Simulation summary

We ran GGA-PBEsol on Sr4Te3 (strontium telluride) (space group R-3m) (-0.8% axial strain in the [1-100] direction) and found that its calculated E_g is 0.00 eV.
When Ir4Si3As (space group Cmc21) (pair: As Si) is calculated with a learned potential, in random cells that it relaxed and DFT didn't, the chemical ordering energy from an ML potential on its own optimized structures, without DFT reoptimization is 7 meV per atom.
When Sr4Si2O7F2 (space group P21/c) is calculated with r2SCAN meta-GGA, the atomic volume is 15.6 Å3/atom.
When ScTaIr2 (space group Pm) is calculated with r2SCAN meta-GGA, the mean atoms-in-molecules (AIM) charge on Sc is 1.60 e, the mean atoms-in-molecules (AIM) charge on Ta is 1.43 e and the mean atoms-in-molecules (AIM) charge on Ir is -1.52 e.
When the La-Co-In compound La4CoIn (space group C2/m) is calculated with r²SCAN, intrinsic part, bands filled at 300 K, the collinear spin Hall conductivity from r2SCAN with spins parallel to the spin current is 88 ħ/e S/cm and the spin Hall conductivity σ_SH from the r2SCAN meta-GGA is 30 ħ/e S/cm.
We ran r²SCAN+rVV10 with HSE06 band edges on a bromine substitutional on sulfur (Br_S) in Pd3P2S8 (space group P-3m1) (crystallographic site 2d, x/a = 1/3, y/b = 2/3, z/c = 0.6) (remark: further charges may be stable) and found that its emission bandwidth at room temperature for hole capture by a center of charge -1 is 0.39 eV.
When La3SbO4Cl4 (space group Pmm2) is calculated with HSE06 hybrid DFT, the calculated direct band gap is 4.76 eV, the calculated E_gap with SO coupling is 4.66 eV and the calculated minimum direct band gap with spin-orbit coupling is 4.72 eV.
We ran r2SCAN meta-GGA on the Fe-Sn compound Fe3Sn7 (space group Im-3m) and found that its heat of formation is 0.23 eV atom⁻¹.
We ran r²SCAN+rVV10 on the Hg-Bi compound HgBi2 (space group C2/c) and found that its B_0 is 39 GPa.
When the Mo-Pt-Zn compound MoPtZn (space group P4mm) is calculated with DFT-LDA, the DOS near E_F (about ±0.2 eV) is 0.612 states/eV per atom.
We ran r²SCAN+rVV10 on C10H20I8S4 (space group P-1) and found that its closest C–H contact distance is 1.09 angstrom, its closest C–S contact distance is 1.81 angstrom, its closest S–I contact distance is 2.74 angstrom and its nearest-neighbour I–I distance is 2.83 angstrom.
We ran r²SCAN+rVV10 with HSE06 band edges on cubic ZrO2(110)/cubic BaSnO3(110) and found that its E_v(film) - E_v(substrate) is 0.449 eV and its E_c(film) - E_c(substrate) is 2.86 eV.
We ran r²SCAN with HSE06 band edges on a nitrogen substitutional on oxygen (N_O) in GaAlO3 (gallium aluminum oxide) (space group R32) (Wyckoff position 9e at (0.71, 0, 0.5)) (remark: further charges may be stable) and found that its emission linewidth at room temperature for electron capture by the 0 charge state is 0.76 eV.
We ran HSE06 hybrid DFT on Cr on La's site in amorphous La2O3 (remark: this method missed its lab check; a learned potential made the glass) and found that its σ[ε_vert(-1→0) − E_VBM] over sites is 0.17 eV.
When the (110) surface of Ba2TiNbO6 (space group Fm-3m) (ending in half a plane of O over Ba2TiNbO2) is calculated with r2SCAN meta-GGA, the perpendicular relaxation of the outermost oxygen atoms away from the slab's central plane is -0.12 angstrom.
We ran r2SCAN meta-GGA on the Ag-Au-Bi compound Ag6AuBi (space group P4/mmm) and found that its plasma frequency ω_p is 6.31 eV, its root mean square (RMS) electron velocity on the Fermi surface is 9.98 ×10⁵ m/s, its ρ_0 × λ is 13.0 ×10⁻¹⁶ Ω m², its ω_p,min is 6.23 eV, its Drude plasma energy (maximum over directions) is 6.34 eV and its ρλ product along the best axis is 12.8 ×10⁻¹⁶ Ω m².
We ran r²SCAN+rVV10 on the Fe2P-type Pd2Si(11-21)/tetragonal MoO2(101) interface and found that its ideal work of separation is 1.82 J/m^2 and its smallest cross-interface atomic separation is 1.70 angstrom.
When a lanthanum substitutional on barium (La_Ba) in BaTa2O6 (barium tantalum oxide) (space group P-31m) is calculated with HSE06 hybrid DFT, the E(+1/−1) - E_VBM is 4.86 eV and the E_CBM - E(+1/−1) is 1.08 eV.
We ran r2SCAN meta-GGA on Ca2Pd3Cu (space group R-3m) and found that its free-carrier plasma energy without interband screening is 4.29 eV, its lowest of the three principal unscreened plasma energies is 4.15 eV, its lowest plasmon energy is 9.02 eV, its plasmonic FOM (−Re ε/Im ε) at 633 nm is 0.29, its solar absorptance α_s (opaque) is 40 % and its visible light transmission (VLT) through a 10 nm film is 28 %.
When LiCu2VSe4 (lithium copper vanadium selenide) (space group P-42m) is calculated with DFT-LDA, the atomic volume is 21.7 Å3/atom.
When CsCl-type YbCd is calculated with r2SCAN meta-GGA (remark: without LO-TO splitting), the highest phonon wavenumber at q = 0 (without LO–TO splitting) is 107 cm-1.
When VSe5 (vanadium selenide) (space group Cmcm) (absolute temperature 300 K) is calculated with r²SCAN+rVV10 (remark: metallic, and in good metals electrons carry most of the heat; the lattice part leaves out scattering by electrons, so may be too high), the a-axis phonon thermal conductivity κ_ph is 8.6 W/(m·K), the lattice thermal conductivity κ_l in the b direction is 1.1 W/(m·K) and the κ_ph ∥ c is 3.7 W/(m·K).
We ran r2SCAN meta-GGA on TiPd6Ag (space group P4/mmm) and found that its interband part of Im ε(ω) at a photon energy of 0.5 eV is 48, its interband part of Im ε(ω) at a photon energy of 0.75 eV is 26, its interband part of Im ε(ω) at a photon energy of 1 eV is 21, its interband part of Im ε(ω) at a photon energy of 1.25 eV is 25, its interband part of Im ε(ω) at a photon energy of 1.5 eV is 39 and its interband part of Im ε(ω) at a photon energy of 2 eV is 38.
We ran HSE06 hybrid DFT on Ni on Al's site in SrAl2GeO6 (space group C2/c) and found that its E(+1/0) - E_VBM is 0.19 eV, its E_CBM - E(+1/0) is 5.43 eV, its E(0/−1) - E_VBM is 2.61 eV and its E_CBM - E(0/−1) is 3.00 eV.
We ran r2SCAN meta-GGA on the Pt-Ag-Zn compound Pt2AgZn (space group R-3m) and found that its average volume of platinum atoms by Bader partitioning is 17.6 Å^3, its average volume of silver atoms by Bader partitioning is 15.3 Å^3 and its average volume of zinc atoms by Bader partitioning is 10.5 Å^3.
We ran r2SCAN meta-GGA on LaRhC2 (lanthanum rhodium carbide) (space group Cc) and found that its real dielectric function ε_1(633 nm) is 12 and its dielectric loss factor ε″ at 633 nm wavelength is 19.
We ran r2SCAN meta-GGA on K3ClBr2 (space group P-3m1) (at p = 1 GPa) and found that its volume strain ε_V is -5.090 %.
When the Y-Zr-Ni-Ga compound YZrNi4Ga2 (space group P-6m2) is calculated with r2SCAN meta-GGA, the plasma frequency ω_p is 4.28 eV, the root mean square (RMS) electron velocity on the Fermi surface is 4.01 ×10⁵ m/s, the ρ_0 × λ is 11.7 ×10⁻¹⁶ Ω m², the ω_p,min is 2.92 eV, the Drude plasma energy (maximum over directions) is 4.82 eV and the ρλ product along the best axis is 9.78 ×10⁻¹⁶ Ω m².
When holes in WMo2Se4S2 (space group P3m1) is calculated with r²SCAN with spin–orbit coupling (remark: The undoped crystal's own electrons and holes change the coefficient by 10 μV/K or more up to 10¹⁹ per cm³ at 900 K, and the second set's often at heavier doping and lower temperature too. Those values hang on the gap, and on giving electrons and holes the same relaxation time. r2SCAN usually makes a gap too narrow. HSE06 gives these bands a gap of 1.13 eV), the 300 K Seebeck coefficient when doped to 1e+18 carriers per cubic centimeter is 478 uV/K, the 300 K Seebeck coefficient when doped to 1e+19 carriers per cubic centimeter is 283 uV/K, the 300 K Seebeck coefficient when doped to 1e+20 carriers per cubic centimeter is 119 uV/K and the 300 K Seebeck coefficient when doped to 1e+21 carriers per cubic centimeter is 46 uV/K.
We ran r2SCAN meta-GGA on HfFeIrAl (space group F-43m) and found that its Hf 5d orbital occupancy per atom is 3.1, its DOS-weighted average of E − E_VBM over occupied Hf 5d states is -3.19 eV, its Fe 3d orbital occupancy per atom is 7.0, its DOS-weighted average of E − E_VBM over occupied Fe 3d states is -1.37 eV, its Ir 5d orbital occupancy per atom is 8.0 and its DOS-weighted average of E − E_VBM over occupied Ir 5d states is -3.59 eV.
We ran r²SCAN+D3(BJ)-ATM on KCdClBr2 (space group P21/m) and found that its lowest Γ-point phonon frequency excluding acoustic modes (imaginary reported as negative) is 43.33 cm-1, its average ε_∞ is 3.127 and its direction-averaged n(0) is 1.768.
We ran EAM (force field) on Pt4AgTi4Cu (space group Pmm2) and found that its atomic volume is 15.8 Å3/atom.